Within Boltzmann equation in r2SCAN+rVV10, Hg3CdTe4 (space group P-43m) is found to have a wave-like tunneling fraction of the lattice thermal conductivity at room temperature from the Boltzmann transport equation with r2SCAN of 14.77 % and an average phonon broadening relative to mode frequency at room temperature from the BTE with the r2SCAN functional of 6.41 %.
Within Boltzmann equation in r2SCAN, CoGa2S4 (cobalt thiogallate) (space group I-4) is found to have a wave-like tunneling fraction of the lattice thermal conductivity at room temperature from the Boltzmann transport equation with r2SCAN of 0.34 % and an average phonon broadening relative to mode frequency at room temperature from the BTE with the r2SCAN functional of 0.60 %.
Within Boltzmann equation in r2SCAN+rVV10, Cs2 Mg1 Sn1 Te4 (space group I-42m) is found to have a wave-like tunneling fraction of the lattice thermal conductivity at room temperature from the Boltzmann transport equation with r2SCAN of 6.20 %, a max/min LTC anisotropy at room temperature (DFT-r2SCAN + BTE) of 1.96, a lattice contribution to the thermal conductivity along the least conducting axis at room temperature, calculated by solving the BTE with the r²SCAN functional of 0.77 W/(m·K), an average phonon broadening relative to mode frequency at room temperature from the BTE with the r2SCAN functional of 2.04 % and a direction-averaged lattice thermal conductivity κ_L at room temperature from dispersion-corrected r2SCAN of 1 W/(m·K).
When C (diamond, Fd-3m) is measured, the thermal conductivity is 2000 W/(m K). Within Boltzmann equation in r2SCAN+rVV10, C (carbon) (space group Immm) is found to have a wave-like tunneling fraction of the lattice thermal conductivity at room temperature from the Boltzmann transport equation with r2SCAN of 0.20 %, an average phonon broadening relative to mode frequency at room temperature from the BTE with the r2SCAN functional of 0.13 % and a direction-averaged lattice thermal conductivity κ_L at room temperature from dispersion-corrected r2SCAN of 88.0 W/(m·K).
In experiments on Ca2GeO4 (cunyite, Pnma), the thermal conductivity is 0.03 W/(cm K) (298 K, Cr4+-doped laser crystal). Within Boltzmann equation in r2SCAN, Ca2GeO4 (space group Pnma) is found to have a wave-like tunneling fraction of the lattice thermal conductivity at room temperature from the Boltzmann transport equation with r2SCAN of 5.37 %, a max/min LTC anisotropy at room temperature (DFT-r2SCAN + BTE) of 1.57, a lattice contribution to the thermal conductivity along the least conducting axis at room temperature, calculated by solving the BTE with the r²SCAN functional of 5.13 W/(m·K), an average phonon broadening relative to mode frequency at room temperature from the BTE with the r2SCAN functional of 1.56 %, a directionally averaged lattice thermal conductivity κ_L at room temperature from the r2SCAN phonon BTE of 7.05 W/(m·K) and an average lattice thermal conductivity at room temperature for a grain size of 20 nm (r2SCAN) of 2.75 W/(m·K).
Within Boltzmann equation in r2SCAN, Cu2 Se3 Si1 Te1 Zn1 (space group Cm) is found to have a wave-like tunneling fraction of the lattice thermal conductivity at room temperature from the Boltzmann transport equation with r2SCAN of 2.02 %, a ratio of the largest to the smallest principal lattice thermal conductivity at room temperature calculated with r2SCAN of 1.1, a smallest principal value of the lattice thermal conductivity tensor at room temperature calculated with the r²SCAN functional of 5.11 W/(m·K), an average frequency-normalised phonon broadening at room temperature at the r2SCAN level of 2.1 % and a directionally averaged lattice thermal conductivity κ_L at room temperature from the r2SCAN phonon BTE of 5.25 W/(m·K).
Within Boltzmann equation in r2SCAN, SrTiTeO6 (space group P312) is found to have a wave-like tunneling fraction of the lattice thermal conductivity at room temperature from the Boltzmann transport equation with r2SCAN of 3.08 %, a max/min LTC anisotropy at room temperature (DFT-r2SCAN + BTE) of 1.71, a lattice contribution to the thermal conductivity along the least conducting axis at room temperature, calculated by solving the BTE with the r²SCAN functional of 4.05 W/(m·K), an average phonon broadening relative to mode frequency at room temperature from the BTE with the r2SCAN functional of 1.76 % and an average lattice thermal conductivity at room temperature (r2SCAN) of 6 W/(m·K).
Within Boltzmann equation in r2SCAN, Bi2 La4 O9 (space group P1) is found to have a wave-like tunneling fraction of the lattice thermal conductivity at room temperature from the Boltzmann transport equation with r2SCAN of 30.13 %, a ratio of the largest to the smallest principal lattice thermal conductivity at room temperature calculated with r2SCAN of 1.5, a smallest principal value of the lattice thermal conductivity tensor at room temperature calculated with the r²SCAN functional of 1.07 W/(m·K), an average frequency-normalised phonon broadening at room temperature at the r2SCAN level of 5.5 % and a directionally averaged lattice thermal conductivity κ_L at room temperature from the r2SCAN phonon BTE of 1.29 W/(m·K).
Within Boltzmann equation in r2SCAN, Ag1 O8 Ta3 (space group P2_1/c) is found to have a wave-like tunneling fraction of the lattice thermal conductivity at room temperature from the Boltzmann transport equation with r2SCAN of 23.82 %, a max/min LTC anisotropy at room temperature (DFT-r2SCAN + BTE) of 2.05, a lattice contribution to the thermal conductivity along the least conducting axis at room temperature, calculated by solving the BTE with the r²SCAN functional of 1.64 W/(m·K), an average phonon broadening relative to mode frequency at room temperature from the BTE with the r2SCAN functional of 2.42 % and an average lattice thermal conductivity at room temperature (r2SCAN) of 2.43 W/(m·K).
ZnCN2 (zinc cyanamide) (space group I-42d) was studied in Boltzmann equation in r2SCAN, where its wave-like tunneling fraction of the lattice thermal conductivity at room temperature from the Boltzmann transport equation with r2SCAN equals 7.00 %, its max/min LTC anisotropy at room temperature (DFT-r2SCAN + BTE) equals 1.20, its lattice contribution to the thermal conductivity along the least conducting axis at room temperature, calculated by solving the BTE with the r²SCAN functional equals 5.95 W/(m·K), its average phonon broadening relative to mode frequency at room temperature from the BTE with the r2SCAN functional equals 2.40 % and its average lattice thermal conductivity at room temperature (r2SCAN) equals 6.3 W/(m·K).
CdAl4As4S (space group R3m) was studied in Boltzmann equation in r2SCAN, where its wave-like tunneling fraction of the lattice thermal conductivity at room temperature from the Boltzmann transport equation with r2SCAN equals 0.48 %, its max/min LTC anisotropy at room temperature (DFT-r2SCAN + BTE) equals 2.99, its lattice contribution to the thermal conductivity along the least conducting axis at room temperature, calculated by solving the BTE with the r²SCAN functional equals 8.47 W/(m·K), its average phonon broadening relative to mode frequency at room temperature from the BTE with the r2SCAN functional equals 0.55 % and its average lattice thermal conductivity at room temperature (r2SCAN) equals 19.7 W/(m·K).
Within Boltzmann equation in r2SCAN+rVV10, Bi3 In1 Se6 (space group R3m) is found to have a wave-like tunneling fraction of the lattice thermal conductivity at room temperature from the Boltzmann transport equation with r2SCAN of 17.00 %, an average phonon broadening relative to mode frequency at room temperature from the BTE with the r2SCAN functional of 5.30 % and a directionally averaged lattice thermal conductivity κ_L at room temperature from the r2SCAN phonon BTE of 1.00 W/(m·K).